1. In₃GaSe₄ (P3m1, No. 156), -2.4% uniaxial strain along [11-20], other dimensions held: PET-OMat-S+D3(BJ) (machine-learned potential) energy relative to the unstrained cell 3.592 meV/atom, uniaxial stress, positive in tension -1.752 GPa